Simulation summary

## vacancy-ordered double perovskite Rb2SnCl6 (Fm-3m)
r2SCAN+D3(BJ)-ATM results
volume of the unit cell (Z = 4): 1023 Å³

## C15 MgCu₂
r2SCAN+D4 results
conventional cell volume: 332.9 Å³
number of formula units Z: 8

## Cs₂NaYCl₆ (Fm3̄m)
PET-OMat-S (machine-learned potential) results
unit cell volume: 1296 Å³
number of atoms in the cell: 40

## CaAs₂O₄ (I4/mmm)
r2SCAN meta-GGA results
conventional cell volume: 181.3 Å³
number of atoms in the cell: 14

## NiGeSi (F4̄3m)
r2SCAN meta-GGA results
volume of the unit cell (12 atoms): 169.8 Å³

## FeAgAl₂ (P4/mmm)
r2SCAN meta-GGA results
unit-cell volume: 497.2 Å³
number of atoms in the cell: 36

## BaCrSe₂ (P4/nmm)
DFT (PBE) results
cell volume V (8 atoms): 221.2 Å³

## MoWO5 (Amm2)
SevenNet-l3i5 (machine-learned potential) results
unit-cell volume (14 atoms): 199.0 Å³

## TlI-type AgCl (Cmcm)
PET-OMat-S (machine-learned potential) results
cell volume V (8 atoms): 171.3 Å³

## Sr₃CaS₄ (Pm3̄m)
SG4 results
volume of the unit cell: 205.6 Å³
number of formula units Z: 1
volume per atom: 25.70 Å³

## CaY₂HfP₄ (P2/m)
GAM results
cell volume (8 atoms): 171.8 Å³
volume per atom: 21.48 Å³

## NaBiO₃ (P3̄1c)
r2SCAN+rVV10 results
cell volume V: 286.2 Å³
number of atoms in the cell: 20
volume per atom: 14.31 Å³

## TiSnSe (P4/nmm)
r2SCAN meta-GGA results
unit cell volume (6 atoms): 122.0 Å³
volume per atom: 20.34 Å³

## ZrAlGa₂ (P4/mmm)
SevenNet-l3i5 (machine-learned potential) results
cell volume: 69.11 Å³
number of atoms in the cell: 4

## RbGaSi7P2 (P21/c)
HSE06 hybrid DFT results
cell volume V (44 atoms): 950.0 Å³

## Sc₅Ge₃ (P6₃/mcm)
r2SCAN+rVV10 results
cell volume V (Z = 2): 319.0 Å³

## Cd8SSe4Te3 (P3m1)
Stillinger-Weber (force field) results
unit cell volume: 472.8 Å³
number of formula units Z: 1

## SrCu₂Se₂ (Pnma)
r2SCAN meta-GGA results
volume of the conventional unit cell (20 atoms): 407.4 Å³

## Zn₃MnO₄ (Pmmm)
HSE06 hybrid DFT results
volume of the conventional unit cell: 80.42 Å³
number of atoms in the cell: 8
volume per atom: 10.05 Å³

## NiSc₆S₅ (C2/m)
r2SCAN meta-GGA results
conventional cell volume (24 atoms): 428.4 Å³

## KBiHf₂O₆ (P4mm)
SOGGA11 results
volume of the conventional unit cell: 147.2 Å³
number of formula units Z: 1
volume per atom: 14.72 Å³

## TaPdRhAl (I4/mmm)
optB88-vdW results
unit cell volume: 239.2 Å³
number of formula units Z: 4

## Ba₄Ga₄SnSe₁₂ (P4̄2₁c)
revPBE results
unit-cell volume (Z = 2): 1323 Å³

## TiO₂ (P3₂21)
rigid-ion Morse (force field) results
cell volume (9 atoms): 172.7 Å³
volume per atom: 19.19 Å³